Computed values

PBEsol gives SmScAs2 [R-3m, #166] a net magnetic moment μ of 1.31 μ_B/atom.

r²SCAN predicts that LuBO3 [P-62c] has a shear modulus of elasticity of 49 GPa and an E of 128 GPa.

HSE06 gives SrSn2Cl6·5H2O [C2/c, #15] a calculated smallest direct gap of 4.89 eV, a calculated band gap including spin-orbit coupling of 4.74 eV and a calculated direct band gap with SOC of 4.81 eV.

r²SCAN predicts that Eu2ZnCoO2S2 [P3m1] has a μ_Co of -2.04 μ_B.

r²SCAN gives Sc3InO [Pm-3m, #221] a volume per atom of 17.4 Å3/atom.

r2SCAN+U predicts that CuMgAs2O7 [P2_1/c, #14] has a V_zz at the Cu nucleus of -19.1 ×10²¹ V/m², a copper electric field gradient (EFG) asymmetry parameter of 0.57, a Cu NQCC (absolute value) of 102 MHz, a frequency of the uppermost Cu NQR line of 53.5 MHz, a V_zz at the Mg nucleus of 1.12 ×10²¹ V/m² and a magnesium electric field gradient (EFG) asymmetry parameter of 0.46.

r²SCAN gives Cr2Ta2O11 [R-3m, #166] a bulk modulus B_0 of 40 GPa.

r²SCAN predicts that Sr7Zr(BO3)6 [R-3, #148] has a crystallographic density D_x of 4.11 g/cc, a signed distance to the hull of all other phases (positive above) of -1 meV per atom and a cohesive energy of 6.45 eV per atom.

r²SCAN predicts that NbOF3 [Cc] has a crystallographic density D_x of 4.02 g/cc, a signed distance to the hull of all other phases (positive above) of 40 meV per atom and a cohesive energy of 5.60 eV per atom.

r²SCAN gives ScPt7Ge2 [I4/mmm, #139] an unscreened free-carrier plasma energy ħω_p of 4.07 eV, a minimum principal-axis bare plasma energy ħω_p,min of 3.52 eV, a first (lowest) plasmon energy of 19.41 eV, a solar absorptance α_s (opaque) of 42 %, a visible light transmission (VLT) through a 10 nm film of 15 % and a width of the energy range where the principal components of Re ε differ in sign of 0.00 eV.

r²SCAN gives Cu12Zn3Si [P4/mmm] a formation energy from the elements of -0.07 eV per atom.

r²SCAN predicts that Y3Fe2Zn [P4/mmm, #123] (remark: doubtful: it relaxed to a cell whose proportions differ from the given one's by over 8%) has a minimum optical phonon frequency ω_min at the Γ point (imaginary modes negative) of 56.11 1/cm.

r²SCAN predicts that La2AgF8 [C2/m, #12] has an energy above the hull (EAH) of 113 meV per atom, a cohesive energy of 5.14 eV per atom and a crystallographic density D_x of 4.90 g/cc.

r2SCAN+rVV10 predicts that P63/mmc NbSe2(0001) on Pn-3m Cu2O(111) (remark: this method failed a lab check: work of separation) has a work of separation of 0.801 J/m².

r²SCAN predicts that Sr2Rh5B4 [Fmmm] has a shear modulus of elasticity of 86.6 GPa, an E of 220 GPa, a Poisson's ratio of 0.27, a crystallographic density D_x of 7.76 g/cc, a bulk modulus B of 160 GPa and a universal elastic anisotropy (A_U) of 0.23.

r2SCAN+rVV10 with HSE06 band edges predicts that orthorhombic Ru5Si3(010) deposited on tetragonal Sr2TiO4(001) (remark: this method failed a lab check: a barrier's change between two metals on one substrate) has a Schottky barrier height for electrons of 0.19 eV and a Schottky barrier height for holes of 3.34 eV.